Simulation summary

Task: estimate the r2SCAN with HSE06 band edges result for a crystalline HfZr gate on a-ZrO₂, interfacial oxygen 7 nm⁻² (remark: a learned potential made the glass; doubtful).
Answer: Schottky barrier to the valence band 4.299 eV

Q: What does r2SCAN with hybrid band edges give for amorphous Si0.7Ge0.3O2 on GaN (remark: a learned potential made the glass)?
A: The valence band discontinuity (barrier for holes) is 2.777 eV.

Task: estimate the r2SCAN with HSE06 band edges result for a crystalline Ta₃MoN₄ gate on a-ZrO₂, interfacial oxygen 4.5 nm⁻² (remark: a learned potential made the glass; doubtful).
Answer: Schottky barrier to the valence band 3.52 eV

Task: estimate the r2SCAN with HSE06 band edges result for a Ru₃Nb gate on a-SiO₂ (remark: a learned potential made the glass; doubtful).
Answer: Schottky barrier to the valence band 5.023 eV

Q: What does r2SCAN+rVV10 with HSE06 band edges give for SnS(100) (Pnma) contacted by RhTe(101̄1) (P6₃/mmc) (remark: this method failed a lab check: a barrier's change between two metals on one substrate)?
A: The Schottky barrier to the valence band is 0.71 eV.

Task: estimate the r2SCAN with HSE06 band edges result for a Bi₃Mn gate on a-ZrO₂ (remark: a learned potential made the glass; doubtful).
Answer: Schottky barrier to the valence band 3.586 eV

Q: What does r2SCAN with hybrid band edges give for the 4H-SiC/a-Al₀.₈Si₀.₂O₀.₃₆N₀.₈₃ interface (remark: a learned potential made the glass)?
A: The valence band discontinuity (barrier for holes) is 0.73 eV.

Task: estimate the r2SCAN with HSE06 band edges result for a Ta₃Pt gate on a-Al₂O₃ (remark: a learned potential made the glass; doubtful).
Answer: Schottky barrier to the valence band 4.382 eV

Task: estimate the r2SCAN with HSE06 band edges result for SnTa on amorphous HfO2 (remark: a learned potential made the glass; doubtful).
Answer: Schottky barrier to the valence band 3.558 eV

Q: What does r2SCAN with HSE06 band edges give for a largely disordered HfRu gate on a-ZrO₂, interfacial oxygen 7 nm⁻² (remark: a learned potential made the glass; doubtful)?
A: The Schottky barrier to the valence band is 3.974 eV.

Q: What does r2SCAN with HSE06 band edges give for crystalline TaTiN2 on amorphous Al2O3 with 2 O/nm² between them (remark: a learned potential made the glass; doubtful)?
A: The Schottky barrier to the valence band is 4.368 eV.

Task: estimate the r2SCAN with hybrid band edges result for the GaN/a-P₀.₉La₀.₁O₂.₄ interface (remark: a learned potential made the glass).
Answer: valence band discontinuity (barrier for holes) 0.304 eV

Task: estimate the r2SCAN with HSE06 band edges result for a crystalline MoVN₂ gate on a-ZrO₂ (remark: a learned potential made the glass; doubtful).
Answer: Schottky barrier to the valence band 4.144 eV

Task: estimate the r2SCAN with HSE06 band edges result for a Pt gate on a-SiO₂ (remark: a learned potential made the glass; doubtful).
Answer: Schottky barrier to the valence band 4.119 eV

Q: What does r2SCAN with HSE06 band edges give for a largely disordered Ba₃Ta gate on a-Al₂O₃ (remark: a learned potential made the glass; doubtful)?
A: The Schottky barrier to the valence band is 5.213 eV.

Q: What does r2SCAN+rVV10 with HSE06 band edges give for TlBiS₂(0001) (R3̄m) contacted by Pt(111) (Fm3̄m) (remark: this method failed a lab check: a barrier's change between two metals on one substrate)?
A: The Schottky barrier to the valence band is 0.410 eV.